LiCuAg3Zn4 (Imm2, no. 44), +0.5% isotropic strain within the (010) plane | DFT-r2SCAN | longest distance from Li to its first shell of neighbours 2.823 Å | strain normal to the (010) plane -0.394 %